Simulation summary

compound, symmetry, system, theory, remark, result
monoclinic indium orthoniobate, -, "F-for-O substitution (FO), Wyckoff position 4g (0.24, 0.12, 0.6)", r2SCAN with HSE06 band edges, further charges may be stable, emission width at 300 K (hole capture at charge 0) 0.63 eV
C5H9Cl2O3V, #15, -, r2SCAN+rVV10, -, nearest neighbours (H–C) 1.09 Å; nearest neighbours (C–O) 1.41 Å; nearest neighbours (V–O) 1.58 Å; nearest neighbours (V–Cl) 2.23 Å
Mo4ZnGeC2, P-6m2, -, DFT (r2SCAN), -, shear modulus 106 GPa; Young's modulus 273 GPa; Poisson ratio 0.28; density 8.57 g/cm³; hydrostatic bulk modulus 208 GPa; universal anisotropy index 0.39
IrIn6Ge2, #189, -, DFT (r2SCAN), -, nearest neighbours (Ir–In) 2.80 Å; nearest neighbours (In–Ge) 2.82 Å
Ti2V2C3, R3m, "+2% biaxial strain in the (0001) plane, other dimensions held", WC, -, density of states within about 0.2 eV of the Fermi level 0.535 states/eV per atom
MgPd8Sb2, Immm, -, DFT (r2SCAN), -, elastic constant (C11) 195 GPa; elastic constant (C12) 129 GPa; elastic constant (C13) 129 GPa; elastic constant (C22) 186 GPa; elastic constant (C23) 115 GPa; elastic constant (C33) 169 GPa
Ti2FeIn, P4/mmm, -, DFT (r2SCAN), -, computed band gap 0.00 eV
Fr2(O2)F6, #1, -, r2SCAN shifted to the HSE06 gap, -, onset of direct absorption at 1 per μm 2.91 eV; computed onset above band gap 0.00 eV; onset of direct absorption at 10 per μm 3.02 eV; direct absorption at 589 nm 0.00 per μm; efficiency of an ideal solar cell 0.5 μm thick by direct absorption 5.7 %
GdReH9, P63/mmc, -, r2SCAN shifted to the HSE06 gap, -, onset of direct absorption at 10 per μm 0.77 eV; efficiency of an ideal solar cell 0.5 μm thick by direct absorption 17.0 %
indium monoiodide (InI), #63, -, revPBE, it relaxed far from the starting structure, computed band gap 2.32 eV
YHg3, #194, -, PBEsol + SOC, -, plasma energy 4.8 eV; root mean square Fermi speed 0.63 ×10⁶ m/s; coupling weighted logarithmic mean phonon energy 6.7 meV; coupling weighted root mean square phonon energy 8.9 meV; lambda times mean square phonon energy 48 meV²; phonon energy below which half of lambda lies 6.4 meV
Sc3S2, #166, shear strain of +4.5% between the [11-20] and [0001] directions, PET-OMat-S (machine-learned potential), -, lowest optical phonon at the zone centre (negative if imaginary) 118.3 cm⁻¹
gamma-Zr(H2PO4)(PO4)·2H2O, -, -, r2SCAN+rVV10, -, elastic constant (C46) 3.0 GPa
ordered In1.5Ga0.5Sn, #65, -, DFT (r2SCAN), -, mean Bader charge (In) 0.15 e; mean Bader charge (Ga) -0.15 e; mean Bader charge (Sn) -0.15 e
Ca3Lu4O9, #146, -, DFT (r2SCAN), -, percent change of axes for 1 percent of volume (a) 0.33; percent change of axes for 1 percent of volume (c) 0.33
ZnSnP2 (101) (I-42d)/ZnGeP2 (101) (I-42d) heterojunction, -, -, hybrid DFT (HSE06), not checked against measurements, valence offset (film less substrate) 0.07 eV; conduction offset (film less substrate) -0.07 eV
K2PdH2, #139, -, sX-LDA, -, mean electron mass 0.34 electron masses
Y12Cu6Al, #204, -, DFT (r2SCAN), -, interband ε2 (0.5 eV) 71; interband ε2 (0.75 eV) 56; interband ε2 (1 eV) 41; interband ε2 (1.25 eV) 34; interband ε2 (1.5 eV) 22; interband ε2 (2 eV) 16
NdCoSi3, #107, -, hybrid DFT (HSE06), -, net moment 0.68 μB per atom
Ta2Ru5As, #55, -, DFT (r2SCAN), -, states at Fermi level with spin-orbit coupling 0.35 per eV per atom
PtFe5, #12, ferromagnetic, DFT-PBEsol, -, computed band gap 0.00 eV
Zn3ScAlO6, #160, -, DFT (r2SCAN), -, mean Bader charge (Zn) 1.30 e; mean Bader charge (Sc) 2.10 e; mean Bader charge (Al) 2.58 e; mean Bader charge (O) -1.43 e
La8C3NCl4, R-3m, -, DFT (r2SCAN), -, absorption of a small sphere in water (400 to 700 nm) 15 μm²/μm³; absorption of a small sphere in water (700 to 1350 nm) 16 μm²/μm³
Y2Pt3CuGe4, #115, -, DFT (r2SCAN), -, shear modulus 33.8 GPa; Young's modulus 93.7 GPa; Poisson ratio 0.39; density 10.2 g/cm³; hydrostatic bulk modulus 136 GPa; universal anisotropy index 0.71
tungsten(VI) sulfide (WS3), #221, [111] axis strained uniaxially by +0.5%, DFT (LDA), "doubtful: the k-mesh, or the interpolation on it, may be too coarse", "energy relative to the unstrained cell 0.126 meV/atom; uniaxial stress, positive in tension 0.332 GPa"
CaSn(PO4)2, C2/c, -, DFT (r2SCAN), -, field gradient Vzz (P) -3.30 ×10²¹ V/m²; field gradient's asymmetry (P) 0.15
C12H8Br2N2O2, #14, -, r2SCAN+rVV10, -, mean Bader charge (C) 0.05 e; mean Bader charge (H) 0.10 e; mean Bader charge (O) -0.55 e; mean Bader charge (N) -0.03 e; mean Bader charge (Br) -0.09 e
Al2HfN, #71, -, r2SCAN+D3(BJ), -, energy of formation -0.63 eV per atom
vanadium-gallium (V3Ga), #123, -, DFT (r2SCAN), -, unscreened plasma energy of free electrons 2.59 eV; least unscreened plasma energy over polarisations 2.29 eV; lowest plasmon 18.66 eV; sunlight absorbed by an opaque piece 42 %; daylight through a 10 nm film 17 %; width of hyperbolic range 0.00 eV
silver antimony ditelluride (AgSbTe2), #65, -, WC, -, density of states within about 0.2 eV of the Fermi level 0.406 states/eV per atom; mean Fermi velocity 7.853 10⁵ m/s; energy relative to the Amm2 structure 15.49 meV/atom
β-krypton(II) fluoride, -, -, r2SCAN+rVV10, -, field gradient Vzz (Kr) 158 ×10²¹ V/m²; field gradient's asymmetry (Kr) 0.02; quadrupole coupling size (Kr) 990 MHz; highest NQR line (Kr) 165 MHz; field gradient Vzz (F) 29.8 ×10²¹ V/m²; field gradient's asymmetry (F) 0.00
AlHf2O3, P-1, -, DFT (r2SCAN), -, volume 13.2 Å³ per atom